Calculated properties

crystal; space group; functional; result
Cs4NiO2Br3; C2/m; r2SCAN+U; unit cell volume (Z = 4) 1591 Å³
AlCuPt2; I4/mmm; HISS; "unit cell volume 109.2 Å³; number of atoms in the cell 8"
HfNb3CN3; P3m1; r2SCAN; unit cell volume (Z = 1) 88.13 Å³
PbRbCl3; R-3c; r2SCAN+SOC; "unit cell volume (hexagonal axes, Z = 6) 1026 Å³; volume per atom 34.20 Å³"
Al5Co4W; P4/mmm; r2SCAN+rVV10; "unit cell volume 120.2 Å³; number of atoms in the cell 10"
CuAsTeSe; R3m; r2SCAN+rVV10; "unit cell volume (hexagonal axes) 304.6 Å³; number of formula units Z 3; volume per atom 25.38 Å³"
NdCsO2; P6_3/mmc; r2SCAN; "unit cell volume (8 atoms) 161.9 Å³; volume per atom 20.24 Å³"
In9Co2K; P6/mmm; PBE; unit cell volume (12 atoms) 292.3 Å³
GaRuZr; P-62m; r2SCAN; "unit cell volume (9 atoms) 148.1 Å³; volume per atom 16.46 Å³"
Tl2GeI4; P-62m; r2SCAN+rVV10; unit cell volume (21 atoms) 785.2 Å³
GaPdBa; P4/nmm; r2SCAN+rVV10; unit cell volume (6 atoms) 164.3 Å³
BaPbO2; P4/mmm; PBE; "unit cell volume 80.65 Å³; number of formula units Z 1"
Al3Ga3As2Sb4; C222; r2SCAN; unit cell volume (Z = 2) 524.3 Å³
SnHf2GeO8; C222; vdW-DF; "unit cell volume 337.8 Å³; number of formula units Z 2"
Ga6BiLiO12; R-3; r2SCAN+rVV10; "unit cell volume (hexagonal axes) 639.6 Å³; number of formula units Z 3; volume per atom 10.66 Å³"
Zr4CN3; Pmmm; optB88-vdW; "unit cell volume 99.00 Å³; number of formula units Z 1; volume per atom 12.38 Å³"
SnAu3Pd4; I4/mmm; r2SCAN; "unit cell volume 263.4 Å³; number of atoms in the cell 16; volume per atom 16.46 Å³"
zinc-blende CuI; -; r2SCAN+rVV10, at 300 K with vibrations; "unit cell volume 217.0 Å³; number of formula units Z 4"
SnZrSrBaO6; P4/nmm; SevenNet-0+D3(BJ) (machine-learned potential); "unit cell volume 288.2 Å³; number of formula units Z 2"
TiK2F6; Fm-3m; r2SCAN; unit cell volume (Z = 4) 556.5 Å³
NiCuCo2P2; P-4m2; PBEsol; "unit cell volume 64.89 Å³; number of formula units Z 1"
Bi2RaO6; P-31m; HSE06; unit cell volume (Z = 1) 161.8 Å³
Mg2Ti3; R-3m; EAM (force field); "unit cell volume (hexagonal axes, 15 atoms) 290.8 Å³; volume per atom 19.38 Å³"
SrBa5SO5; Cm; r2SCAN+D3(BJ)-ATM; "unit cell volume (Z = 2) 534.1 Å³; volume per atom 22.25 Å³"